{"formula": "KGdS2", "sg": "R-3m, rhombohedral", "xc": "r²SCAN+rVV10", "effective hole mass parallel to the ab plane [mₑ]": 0.70, "c-axis hole mass m_h,c [mₑ]": 3.8}
{"formula": "ZnMnSi2O6", "sg": "C2/c, monoclinic", "xc": "r²SCAN+U", "bulk modulus B_0 [GPa]": 98}
{"formula": "Rh2GaAl", "sg": "Pmma, orthorhombic", "xc": "r2SCAN", "main component V_zz of the EFG tensor at Ga [×10²¹ V/m²]": -0.71, "Ga-site field-gradient asymmetry parameter": 0.15, "size of the Ga NMR quadrupolar coupling C_Q [MHz]": 2.95, "highest-frequency Ga NQR line [MHz]": 1.48, "main component V_zz of the EFG tensor at Al [×10²¹ V/m²]": 0.16, "Al-site field-gradient asymmetry parameter": 0.86}
{"formula": "TiWS2Se2", "sg": "P-3m1", "case": "-0.5% biaxial strain in the (0001) plane", "xc": "LDA", "DOS within ~0.4 eV of E_F [states/eV per atom]": 0.295}
{"formula": "Sb2S3", "sg": "C2/m, monoclinic", "case": "Mn(Sb) center, site multiplicity 4, Wyckoff letter i, coordinates 0.13, 0, 0.49", "xc": "r²SCAN+rVV10 with HSE06 band edges", "remark": "further charges may be stable", "300 K emission peak width (FWHM) for capture of a CBM electron by the 0 charge state [eV]": 0.41}
{"formula": "Fe5Ni6Al", "sg": "Immm, orthorhombic", "xc": "PET-OMat-S (machine-learned potential)", "remark": "without LO-TO splitting", "highest phonon wavenumber at q = 0 (without LO–TO splitting) [cm^-1]": 329}
{"formula": "CsFeF4", "sg": "P4/nmm, tetragonal", "xc": "PBEsol+DMFT", "remark": "not the ground state", "maximum dynamically screened moment of a d shell in the paramagnetic state [Bohr magnetons]": 4.799, "highest instantaneous on-site magnetic moment of the d electrons [Bohr magnetons]": 4.818}
{"formula": "HfGe(BO3)2", "sg": "R-3", "xc": "r2SCAN", "main component V_zz of the EFG tensor at Ge [×10²¹ V/m²]": -1.33, "Ge-site field-gradient asymmetry parameter": 0.00, "size of the Ge NMR quadrupolar coupling C_Q [MHz]": 6.32, "highest-frequency Ge NQR line [MHz]": 1.05, "main component V_zz of the EFG tensor at Hf [×10²¹ V/m²]": -6.92, "Hf-site field-gradient asymmetry parameter": 0.00}
{"formula": "MnRuSi2", "sg": "P4/mmm, tetragonal", "xc": "r2SCAN", "logarithmic volume derivative of the magnetic moment": 4.04, "bulk modulus [GPa]": 257}
{"formula": "C5H12CuIN2S", "sg": "P-1, triclinic", "case": "n-type carriers", "xc": "r²SCAN+SOC", "(PF/τ)_max (300 K) [×10¹⁰ W/(m K² s)]": 5.4, "(PF/τ)_max (600 K) [×10¹⁰ W/(m K² s)]": 7.1, "(PF/τ)_max (900 K) [×10¹⁰ W/(m K² s)]": 8.6}
{"formula": "BaPdCuIn", "sg": "R3m, rhombohedral", "xc": "r2SCAN", "main component V_zz of the EFG tensor at In [×10²¹ V/m²]": 21.0, "In-site field-gradient asymmetry parameter": 0.00, "size of the In NMR quadrupolar coupling C_Q [MHz]": 392, "highest-frequency In NQR line [MHz]": 65.4}
{"formula": "YNbON2", "sg": "P1", "xc": "HSE06", "calculated bandgap energy [eV]": 2.32}
{"formula": "Si2BP", "sg": "I-42d, tetragonal", "case": "p-type transport", "xc": "r²SCAN+SOC", "remark": "The undoped crystal's own electrons and holes change the coefficient by 10 μV/K or more up to 10¹⁸ per cm³ at 600 K and up to 10¹⁹ at 900 K, and the second set's often at heavier doping and lower temperature too. Those values hang on the gap, and on giving electrons and holes the same relaxation time. r2SCAN usually makes a gap too narrow. HSE06 gives these bands a gap of 0.93 eV", "largest ratio of power factor to scattering time at room temperature with a thermopower of at least 100 μV/K in magnitude [×10¹⁰ W/(m K² s)]": 13}
{"formula": "K2NaTa3O9", "sg": "P-3m1, trigonal", "xc": "PBEsol", "ε_∞ (isotropic average)": 5.370, "static refractive index n(0) averaged over directions": 2.317, "birefringence Δn (n_e − n_o)": -0.001}
{"formula": "LuWN3", "sg": "R3c, rhombohedral", "xc": "r2SCAN", "calculated bandgap energy [eV]": 1.87}
{"formula": "Pd7SnAs2", "sg": "I4/mmm, tetragonal", "xc": "r2SCAN", "spectral reflectance R(λ) at 450 nm [%]": 47, "spectral reflectance R(λ) at 550 nm [%]": 57, "spectral reflectance R(λ) at 633 nm [%]": 61, "spectral reflectance R(λ) at 650 nm [%]": 62}
{"formula": "HgMoO4", "sg": "C2/c, monoclinic", "case": "(100)-plane biaxial strain: -1.2%", "xc": "PBEsol", "minimum optical phonon frequency ω_min at the Γ point (imaginary modes negative) [cm^-1]": 62.30, "ε_∞ (isotropic average)": 5.607, "static refractive index n(0) averaged over directions": 2.368}
{"formula": "stannite-type Cu2CdSnTe4", "case": "Ni(i) center", "xc": "r²SCAN+rVV10, against HSE06's band edges", "defect donor level below the conduction band edge [eV]": 0.22, "energy separation between the deepest defect level and the nearest band edge [eV]": 0.22}
{"formula": "C8H8O2", "sg": "P2_1/c, monoclinic", "case": "F(O) center, 4e Wyckoff site, (x, y, z) = (0.11, 0.05, 0.87)", "xc": "DD-RSH-CAM", "remark": "further charges may be stable", "(+/−) charge transition level above the VBM [eV]": 2.95, "(+/−) charge transition level below the CBM [eV]": 2.49}
{"formula": "Y2Ti2O5Se2", "sg": "I4/mmm, tetragonal", "xc": "r²SCAN+SOC", "remark": "The undoped crystal's own electrons and holes change the coefficient by 10 μV/K or more up to 10¹⁹ per cm³ at 600 K and up to 10²⁰ at 900 K, and the second set's often at heavier doping and lower temperature too. Those values, of which some even have their sign reversed, hang on the gap, and on giving electrons and holes the same relaxation time. r2SCAN usually makes a gap too narrow. HSE06 gives these bands a gap of 1.13 eV", "thermoelectric power of the undoped crystal parallel to the a axis at room temperature [μV K⁻¹]": 90, "thermoelectric power of the undoped crystal parallel to the a axis at 600 K [μV K⁻¹]": -41, "thermoelectric power of the undoped crystal parallel to the a axis at 900 K [μV K⁻¹]": -82, "S_c (undoped, 300 K) [μV K⁻¹]": 1334, "S_c (undoped, 600 K) [μV K⁻¹]": 742, "S_c (undoped, 900 K) [μV K⁻¹]": 527}
{"formula": "Cd2TeSe", "sg": "P-4m2", "case": "Te vacancy, in the growth that favours it most", "xc": "r²SCAN+rVV10 with HSE06 band edges", "remark": "further charges may be stable", "formation energy E_f of the defect with charge +2 for a Fermi level at the top of the valence band [eV]": 0.06, "formation energy E_f of the defect with charge +1 for a Fermi level at the top of the valence band [eV]": 1.16, "formation energy E_f of the defect with charge 0 for a Fermi level at the top of the valence band [eV]": 1.53}
{"formula": "chalcopyrite NaPN2", "sg": "I-42d, tetragonal", "xc": "TASK", "calculated E_g,dir^TASK − E_g,fund^TASK [eV]": 0.08}
{"formula": "GdLuTi4Ir4", "sg": "P4/nmm, tetragonal", "case": "2/2 superlattice", "xc": "PBEsol", "DOS within ~0.4 eV of E_F [states/eV per atom]": 0.929, "spin polarization P close to the Fermi level [%]": -7.29, "largest single-site spin moment (m_max) [Bohr magnetons]": 7.099}
{"formula": "K3Zn2HF6", "sg": "I4/mmm, tetragonal", "xc": "r²SCAN shifted to the HSE06 gap", "refractive index in the long-wavelength limit": 1.50, "high-frequency dielectric constant": 2.26, "real part of the complex refractive index at 589 nm": 1.52, "double refraction at long wavelengths": 0.040, "birefringence at 589 nm": 0.045, "V_d": 63}
{"formula": "CdSbS2Br", "sg": "C2/m, monoclinic", "xc": "r²SCAN+rVV10", "formation enthalpy [eV/atom]": -0.65}
{"formula": "ZnGa2GeN4", "sg": "I-42m, tetragonal", "xc": "r²SCAN+rVV10", "D_calc [g/cm3]": 6.14, "decomposition energy ΔE_d (compound minus competing phases) [meV per atom]": 5, "cohesive energy of the solid [eV/atom]": 4.42}
{"formula": "Sc3Co2Si3", "sg": "Cmcm, orthorhombic", "xc": "r2SCAN", "percent change in lattice parameter a per 1% change in volume": 0.31, "percent change in lattice parameter b per 1% change in volume": 0.34, "relative change in cell parameter c (%) for a relative volume change of 1%": 0.35}
{"formula": "Tb3O4F", "sg": "C2/m, monoclinic", "xc": "r2SCAN", "formation enthalpy [eV/atom]": -3.97}
{"formula": "W3NiB3(113) slab", "sg": "Cmcm, orthorhombic", "case": "NM calculation", "xc": "r2SCAN", "workfunction [eV]": 4.95}
{"formula": "Ba4Ag", "sg": "Fdd2, orthorhombic", "xc": "r2SCAN", "net magnetization [Bohr magnetons per atom]": 0.13}
{"formula": "MgHgSi2P4", "sg": "I-4, tetragonal", "xc": "r2SCAN", "calculated min. direct gap (incl. SOC) [eV]": 1.83}
{"formula": "Dion–Jacobson CsBa2Nb3O10", "case": "n-type carriers", "xc": "r²SCAN+SOC", "(PF/τ)_max (300 K) [×10¹⁰ W/(m K² s)]": 3.7, "(PF/τ)_max (600 K) [×10¹⁰ W/(m K² s)]": 7.2, "(PF/τ)_max (900 K) [×10¹⁰ W/(m K² s)]": 11}